Simulation summary

Task: estimate the r2SCAN result for ZrCu9 (C2/m).
Answer: density of states at the Fermi energy 0.40 per eV per atom